Computed values

At the r2SCAN level, the (11-20) surface of V2IrC (P63/mmc) (7.1 Å film) shows a ⟨d$_{NN}$⟩ of 2.107 Å, a vertical distance between the film's topmost and bottommost nuclei of 5.925 Å and a shortest interatomic distance of 1.962 Å.
At the r2SCAN level, Cs$_{2}$ZnCl$_{2}$Br$_{2}$ (I4/mmm, #139) (on the lattice of Cs2CdCl2Br2) shows a ⟨d$_{NN}$⟩ of 2.843 Å and an avg. NN distance at the Zn site (6 neighbors) of 2.614 Å.
According to r2SCAN, CrTi$_{2}$NbN$_{4}$ (R3m, #160) (on the lattice of CrV2NbN4) has a ⟨d$_{NN}$⟩ of 2.094 Å and an avg. NN distance at the Ti site (6 neighbors) of 2.106 Å.
According to r2SCAN, NbNi$_{2}$ (Cmcm, #63) (+1.6% biaxial strain in the (001) plane, other dimensions held) has a ⟨d$_{NN}$⟩ of 2.555 Å, a distance from nickel to the closest atom in its first coordination shell of 2.555 Å and a maximum first-shell bond length around nickel of 2.969 Å.
At the PBEsol level, the (11-20) surface of RbLi2BiCl6 (R-3) (6.6 Å film) shows a ⟨d$_{NN}$⟩ of 2.456 Å and a shortest interatomic distance of 2.243 Å.
At the r2SCAN level, NbWMo2 (Fm-3m) (on the lattice of NbWCr2) shows a ⟨d$_{NN}$⟩ of 2.637 Å and an avg. NN distance at the Mo site (8 neighbors) of 2.637 Å.
At the r2SCAN level, CoPtNi$_{6}$Si$_{8}$ (Pm, #6) (-3% biaxial strain in the (001) plane, other dimensions held) shows a ⟨d$_{NN}$⟩ of 2.241 Å, a distance from nickel to the closest atom in its first coordination shell of 2.224 Å and a maximum first-shell bond length around nickel of 2.727 Å.
At the PBEsol level, Hf3Co3Cu4 (P3m1) (on the lattice of Ti3Co3Cu4) shows a ⟨d$_{NN}$⟩ of 2.475 Å and an avg. NN distance at the Hf site (12 neighbors) of 2.665 Å.